DFT results

Sr₄Pd₂Au (space group R3̄m, #166) / r²SCAN / volume of the conventional unit cell (hexagonal axes, 21 atoms) 635.6 Å³ / volume per atom 30.27 Å³
CdZn₂HgSe₄ (space group I4̄, #82) / DFT-LDA / volume of the conventional unit cell 397.3 Å³ / number of formula units Z 2
RhCo₃Pt (space group R3m, #160) / MACE-MPA-0 (machine-learned potential) / volume of the conventional unit cell (hexagonal axes, Z = 3) 194.1 Å³ / volume per atom 12.94 Å³
Y₃PS₂ (space group P3̄m1, #164) / PET-OMat-S (machine-learned potential) / volume of the conventional unit cell (6 atoms) 130.1 Å³
Co9S8 (space group Fm-3m) / r²SCAN / volume of the conventional unit cell 919.4 Å³ / number of atoms in the cell 68 / volume per atom 13.52 Å³
WAu₂Ag (space group P4/mmm, #123) / r²SCAN / volume of the conventional unit cell (4 atoms) 67.09 Å³ / volume per atom 16.77 Å³
Pb2HgZn2Te5 (space group R3m) / MACE-MPA-0 (machine-learned potential) / volume of the conventional unit cell (hexagonal axes, 30 atoms) 1132 Å³ / volume per atom 37.72 Å³
TiNb₃B₄ (space group Cm, #8) / r²SCAN / volume of the conventional unit cell (16 atoms) 179.3 Å³